First-principles data

Compound; Space group; Functional; Result
Fe3Pd6Cu2; C2/m; DFT (r2SCAN); "saturation magnetization 0.88 T; spin polarization at EF -52 %"
vanadium dioxide (VO2); C2/m; r2SCAN+U; saturation magnetization 0.35 T
Y5AgAu2; I4/mcm; DFT (r2SCAN); "saturation magnetization 0.042 T; spin polarization at EF 4 %"
Ba3Mn2WO9; P-3m1; DFT (r2SCAN); "saturation magnetization 0.48 T; spin polarization at EF 100 %"
Na4Ac3PuS8; R-3m; r2SCAN+rVV10; saturation magnetization 0.14 T
Ba6Sr7; R-3m; DFT (r2SCAN); "saturation magnetization 0.012 T; spin polarization at EF 8 %"
Rb2UCl5F; Cm; r2SCAN+U; saturation magnetization 0.082 T
USb; R-3m; r2SCAN+rVV10; "saturation magnetization 0.55 T; spin polarization at EF 41 %"